Simulation summary

orthorhombic AgInS2; r²SCAN+rVV10; magnetic moment: 0.00 μB per formula unit
Cs2AgPuI6 (C2/m); r²SCAN+rVV10; total magnetic moment: 5.0 μB/formula unit
CrTiTaS2 (I4mm, no. 107); r²SCAN; net magnetic moment: 0.00 μB per formula unit
Ti7Ru4Os5Sb4 (R3m, no. 160); r²SCAN; total magnetic moment per formula unit: 0.00 μB
SrB2O4 (Pbcn, no. 60); r²SCAN0; total magnetic moment per formula unit: 0.00 μB
Pt2BeGa2 (P-3m1, no. 164); GGA-PBEsol; magnetic moment: 0.00 μB/formula unit
CaCuGe2O6 (C2/c, no. 15); r²SCAN+U; total magnetization: 0.00 μB per formula unit
Sr10Cu5W2Mo3O30 (P-1, no. 2); r²SCAN+U; magnetic moment per formula unit: 0.00 μB
TiFe2Rh (F-43m, no. 216); r²SCAN (remark: doubtful); net magnetic moment: 4.84 μB per formula unit
Cs2AsTe3 (P21/c); HSE; total spin moment: 0.00 μB/formula unit
CoRh2Pt (I-4m2); HSE; net magnetic moment: 3.83 μB per formula unit
Cs2PuO2F4 (C2/m, no. 12); TASK; total spin moment: 2.00 μB/formula unit
Dion–Jacobson CsBa2Nb3O10; GGA-PBE; total magnetic moment per formula unit: 0.00 μB
tetragonal U3Si; B3LYP; total magnetic moment: 1.6 μB/formula unit
MnCoV4O8 (I-4, no. 82); r²SCAN; magnetic moment: 0.00 μB per formula unit
Li2Pb3Cl8 (C2/m, no. 12); HSEsol; total spin moment per formula unit: 0.00 μB